crystal	symmetry	method	remark	result
GdCoGe	Pnma	DFT (r2SCAN)	-	cell volume (Z = 4) 219.1 Å³; volume per atom 18.26 Å³
Ga₂NAs	P4̄m2	DFT (PBEsol)	-	cell volume (Z = 2) 130.1 Å³
MnBe	P6₃/mmc	DFT (r2SCAN)	-	cell volume (Z = 6) 129.4 Å³; volume per atom 10.78 Å³
Zn₃Cd	R3̄m	PET-OMat-S (machine-learned potential)	-	cell volume (hexagonal axes) 208.3 Å³; number of formula units Z 3
TiO2	P3221	MACE-MPA-0 (machine-learned potential)	-	cell volume 177.5 Å³; number of atoms in the cell 9
YAgGa	P6₃/mmc	MS-PBEl	-	cell volume (6 atoms) 127.5 Å³
monoclinic GaAlO₃	-	DFT (PBEsol)	-	cell volume (Z = 4) 202.0 Å³; volume per atom 10.10 Å³
Cr3Si-type Nb₃Rh	-	DFT-LDA	-	cell volume 130.0 Å³; number of formula units Z 2; volume per atom 16.25 Å³
Pr₁₅BiI₁₆O₈₀	C2	DFT (r2SCAN)	-	cell volume (224 atoms) 3340 Å³
Nd2O3	P-3m1	DFT (r2SCAN)	doubtful: the cell isn't fully relaxed	cell volume (5 atoms) 75.77 Å³
Cs₄Te₃Se₃	P1	DFT (PBEsol)	-	cell volume 383.9 Å³; number of formula units Z 1
Co₂AlPb₂	P3̄m1	EAM (force field)	-	cell volume 108.6 Å³; number of formula units Z 1
K₅PaO₅	C2/m	DFT (r2SCAN)	-	cell volume (Z = 2) 426.4 Å³; volume per atom 19.38 Å³
Li₃SbS₄ (lithium tetrathioantimonate)	Pmn2₁	rev-vdW-DF2	-	cell volume (16 atoms) 348.5 Å³
TaCo₃B₂	R3̄m	DFT (r2SCAN)	-	cell volume (hexagonal axes) 514.6 Å³; number of atoms in the cell 54
Bi₂B₆O₉	P321	r²SCAN+rVV10	-	cell volume (Z = 1) 233.1 Å³; volume per atom 13.71 Å³
Rb₂KLuBr₆	Pc	r²SCAN+rVV10	-	cell volume (20 atoms) 723.0 Å³
Na₂Br₃	R3̄c	DFT (PBEsol)	-	cell volume (hexagonal axes, 30 atoms) 834.7 Å³
ZnGaF₅	Immm	DFT (r2SCAN)	-	cell volume 175.0 Å³; number of atoms in the cell 14
BaS3	Aea2	OFR2	-	cell volume (Z = 4) 436.1 Å³; volume per atom 27.26 Å³
HgSb₂	I4₁22	hybrid DFT (HSE06)	-	cell volume (Z = 4) 387.1 Å³; volume per atom 32.26 Å³
Ca₃Al₄Zn₂	P6̄2m	r²SCAN+rVV10	-	cell volume 193.1 Å³; number of formula units Z 1; volume per atom 21.46 Å³
Cs₂Cd₂OSe₂	C2/m	OFR2	-	cell volume (14 atoms) 401.0 Å³
USbS	P4/nmm	r²SCAN+rVV10	-	cell volume (Z = 2) 145.8 Å³; volume per atom 24.30 Å³
KAuSe	Cmcm	r²SCAN+SOC	-	cell volume 359.9 Å³; number of formula units Z 4
MgBeGe₂As₄	I4̄	PET-OMAD-S (machine-learned potential)	-	cell volume (Z = 2) 353.1 Å³; volume per atom 22.07 Å³
Na₃Li₃Cl₄I₂	P2/m	PET-MAD-S 1.6+D3(BJ) (machine-learned potential)	-	cell volume (12 atoms) 264.9 Å³
LuMg2InTe5	P3m1	r²SCAN+rVV10	-	cell volume 545.4 Å³; number of formula units Z 2
NaCl-type scandium monoarsenide	-	PET-OMat-S (machine-learned potential)	-	cell volume (Z = 4) 165.6 Å³
LuCo	Cmcm	PET-OMat-S (machine-learned potential)	-	cell volume (Z = 4) 149.4 Å³; volume per atom 18.67 Å³
LaSn₆Ru₃IrTe₆	R3̄	DFT (PBEsol)	-	cell volume (hexagonal axes, 102 atoms) 2445 Å³; volume per atom 23.97 Å³
Mg₃Nb₂O₈	Cmce	PBE0	-	cell volume 624.0 Å³; number of formula units Z 4